Ca2Ag4ZnAl3 in P-4m2 | r2SCAN meta-GGA | cell volume: 206.5 Å³ | number of formula units Z: 1
Cu2NiTiO4 in P2/c | r2SCAN+U | cell volume: 358.7 Å³ | number of formula units Z: 4